First-principles data

When YCr3Fe9 (space group Imm2) is calculated with DFT (PBE), the unit-cell volume (26 atoms) is 326.0 Å³ and the volume per atom is 12.54 Å³.

We ran r2SCAN meta-GGA on half-Heusler LiAlSi and found that its unit-cell volume (12 atoms) is 208.7 Å³ and its volume per atom is 17.39 Å³.

We ran DFT (PBEsol) on GaAl3NAs3 (space group R3m) and found that its unit-cell volume (hexagonal axes, 24 atoms) is 474.8 Å³ and its volume per atom is 19.79 Å³.

We ran DFT-LDA on AgAu4Sn (space group F-43m) and found that its unit-cell volume is 451.9 Å³, its number of atoms in the cell is 24 and its volume per atom is 18.83 Å³.

We ran SevenNet-l3i5 (machine-learned potential) on RbK5Cl6 (space group C2/m) and found that its unit-cell volume is 803.9 Å³ and its number of formula units Z is 2.

When ErOs2Si2 (space group I4/mmm) is calculated with r2SCAN meta-GGA, the unit-cell volume (10 atoms) is 165.5 Å³ and the volume per atom is 16.55 Å³.

We ran r2SCAN meta-GGA on Ru2Sb3 (space group R-3c) and found that its unit-cell volume (hexagonal axes) is 648.7 Å³ and its number of formula units Z is 6.

We ran r2SCAN meta-GGA on Mg2Pd3Pt4 (space group C2/m) and found that its unit-cell volume is 274.3 Å³, its number of atoms in the cell is 18 and its volume per atom is 15.24 Å³.

We ran SCAN+rVV10 on Ga3AlN3P (space group P3m1) and found that its unit-cell volume (8 atoms) is 105.3 Å³.

We ran PBE+D3(BJ) on In2SbBr (space group P-6m2) and found that its unit-cell volume (8 atoms) is 326.4 Å³.

We ran PET-OMat-S (machine-learned potential) on In2Ga2N3As (space group R3m) and found that its unit-cell volume (hexagonal axes, 24 atoms) is 399.0 Å³.

When C35H33NO4S (space group P1) is calculated with r2SCAN+rVV10, the unit-cell volume is 694.9 Å³ and the number of atoms in the cell is 74.

When CdPb4SeTe4 (space group Imm2) is calculated with HSE06 hybrid DFT, the unit-cell volume is 668.8 Å³ and the number of atoms in the cell is 20.

When Zn2Cd2S2SeTe (space group C2) is calculated with PBEsol+D3(BJ), the unit-cell volume is 383.3 Å³, the number of formula units Z is 2 and the volume per atom is 23.96 Å³.

We ran DFT (PBE) on antifluorite Rb2Te (space group Fm-3m) and found that its unit-cell volume (Z = 4) is 636.7 Å³.

We ran LAK on Gd5Si3 (space group P6_3/mcm) and found that its unit-cell volume is 420.5 Å³, its number of formula units Z is 2 and its volume per atom is 26.28 Å³.